Computed values

[r2SCAN] CaMgPt2Ga4 [Amm2]: interband contribution to ε_2 at 3 eV = 11, interband contribution to ε_2 at 5 eV = 6.8
[r2SCAN] Hf6Zn6N [Fd-3m]: cell volume per atom = 16.2 A^3/atom
[r²SCAN+rVV10] RhSnS3 [P21/m] (remark: metallic, and in good metals electrons carry most of the heat): bulk modulus divided by modulus of rigidity = 1.93, longitudinal wave speed c_L = 3.95 km/s, speed of sound (transverse waves) = 2.19 km/s, mean sound velocity v_m = 2.44 km/s, Θ_D = 268 K, minimum lattice thermal conductivity = 0.63 W/(m·K)
[r²SCAN+rVV10] Na4La3CeS8 [R-3m]: u_rms of S along c at 298 K = 0.103 angstrom, S RMS displacement ⊥ c at 298 K = 0.097 angstrom
[r2SCAN] SrBe3O4 [P-62c]: F_vib(50 K) = 98 meV per atom, F_vib(100 K) = 97 meV per atom, F_vib(200 K) = 91 meV per atom, F_vib(298 K) = 80 meV per atom, F_vib(600 K) = 18 meV per atom, F_vib(1000 K) = -117 meV per atom
[r2SCAN] RbRaAs [F-43m]: cell volume per atom = 44.2 A^3/atom
[r2SCAN] ScTaGa [P4/nmm]: Ga 4p PDOS per atom integrated over occupied states = 2.7, centroid of the occupied Ga 4p PDOS (E_F = 0) = -2.01 eV
[r²SCAN+SOC] Mg2HfTiN4 [P2/m]: r2SCAN gap with SOC = 0.88 eV
[r²SCAN+D4] Y5N3F4 [C2/m]: incompressibility = 123 GPa
[r²SCAN+SOC] CaGe3S4 [Cmcm] (remark: The undoped crystal's own electrons and holes change the coefficient by 10 μV/K or more up to 10¹⁸ per cm³ at 900 K, and the second set's often at heavier doping and lower temperature too. Those values hang on the gap, and on giving electrons and holes the same relaxation time. r2SCAN usually makes a gap too narrow. HSE06 gives these bands a gap of 1.10 eV): Seebeck coefficient S of the undoped material at 600 K = 114 uV/K, Seebeck coefficient S of the undoped material at 900 K = 70 uV/K
[r2SCAN] BaSr2Y6O12 [P-6]: energy separation ΔE to the next valence band = 0.00 eV
[HSE06+D3(BJ)] TiPt2SSe5 [P3m1], (0001) in-plane biaxial strain of +3%: electronic DOS in a window of about ±0.2 eV centered on the Fermi energy = 0.106 states/eV per atom
[HSE06] CoRh3Pt [Cmcm]: computed electronic band gap = 0.00 eV
[r²SCAN with HSE06 band edges] Ta2O5 [Cm], N on O's site, site 2a at 0.32 0 0.16 (remark: further charges may be stable): ZPL (e⁻ capture at q = 0) = 2.92 eV, d_FC (electron capture, initial charge state 0) = 1.11 eV, average vibrational quantum for electron capture by a centre of charge 0 = 58 meV, lower bound to the Huang-Rhys S factor for electron capture at a centre in charge state 0 = 19.1, classical ΔE_b for nonradiative electron capture at charge 0 = 0.74 eV, peak photon energy emitted if electron capture by the 0 charge state is radiative = 1.81 eV
[r2SCAN] Y2InGe2(2 1 0) surface [P4/mbm]: surface energy per unit area = 0.85 J/m^2
[r²SCAN+U+rVV10] CuRuO4 [I41/a]: ρλ along the worst axis = 38.6 ×10⁻¹⁶ Ω m²
[r²SCAN+rVV10] Ba2AlAsSe5 [Pnma]: m*_h,b = 5.0 mₑ, m_h* along a = 6.2 mₑ, c-axis hole mass m_h,c = 15 mₑ
[PBEsol] Cd3ZnSe4 [P3m1], lattice fixed to that of Cd3ZnS4: computed electronic band gap = 0.84 eV
[MACE-MPA-0 (machine-learned potential)] SrNiH6 [R-3m]: lowest zone-center optical phonon frequency (negative if imaginary) = 79.30 cm⁻¹
[r2SCAN] CaSc3Pd4 [P4/mmm]: DOS(E_F) = 0.55 per eV per atom
[HSEsol] Y2MnSe4 [I41/amd]: computed largest gap near E_F = 1.518 eV, computed HOMO-LUMO gap = 1.518 eV, largest single-site spin moment (m_max) = 4.560 μ_B
[r2SCAN] UCuP2 [I4/mmm]: Cu-site V_zz = 0.40 ×10²¹ V/m², EFG asymmetry parameter η at the Cu site = 0.00, absolute value of the nuclear quadrupole coupling constant of copper = 2.11 MHz, max. NQR freq. (Cu) = 1.06 MHz
[r2SCAN] Y2CuGa [P21/m] (remark: metallic, and in good metals electrons carry most of the heat): bulk modulus divided by modulus of rigidity = 1.92, longitudinal wave speed c_L = 4.53 km/s, speed of sound (transverse waves) = 2.51 km/s, mean sound velocity v_m = 2.80 km/s, Θ_D = 294 K, minimum lattice thermal conductivity = 0.66 W/(m·K)
[r2SCAN] vanadium dioxyfluoride [P1]: CBM effective mass = 1.80 mₑ
[r2SCAN] La2CoPdC [P4/mmm]: nearest-neighbour Co–C distance = 1.81 angstrom, nearest-neighbour La–C distance = 2.66 angstrom, nearest-neighbour La–Pd distance = 3.22 angstrom
[r2SCAN] Hf4SiC2Sb [P-6m2]: L* = 76, a* value = 2, colour coordinate b* = 0.00, metric chroma C*_ab = 2
[LDA] Ba2Zn2BiSbF2 [P4mm]: cell volume per atom = 22.9 A^3/atom
[r²SCAN+rVV10] Y5Ge4Se14(0 0 1) surface [C2/m]: surface energy per unit area = 0.13 J/m^2
[r²SCAN+rVV10] Zn3AsIBr2 [Pm]: electron effective mass along the b axis = 0.22 mₑ, electron effective mass m* along a direction tilted 4° from the reciprocal axis a* = 0.24 mₑ, effective mass of electrons at an angle of 4° to the crystallographic c axis = 0.29 mₑ
[r2SCAN] Rh3P2(1 1 1) surface [P-4m2], P termination above Rh: isotropic surface stress f (tensile positive) = 1.6 N/m
[r²SCAN+U] LaVO3 [P21/c], neutral O vacancy, site 4e at 0.18 0.22 0.46, O-rich: defect formation enthalpy ΔH_f = 6.19 eV
[HSE06] MgTiN2(11-20) surface [R-3m], t_film = 7.5 Å: surface electron affinity = 3.02 eV